DFT results

crystal  functional  remark  calculated Eg (insulator) [eV]
Hf0.7Ga0.3O1.85/Ga2AsP interface  dielectric-dependent PBE0  a learned potential made the glass; this method failed its lab check  5.968